DFT results

* cesium selenocyanate [#129], gap: HSE06: the Bethe-Salpeter equation (on r2SCAN's bands, from HSE06's gap) excitation energy of the lowest bright exciton (using the HSE06 band gap) 3.91 eV
* cubic cesium titanium iodide, gap: HSE06: the Bethe-Salpeter equation (on r2SCAN's bands, from HSE06's gap) excitation energy of the lowest bright exciton (using the HSE06 band gap) 1.45 eV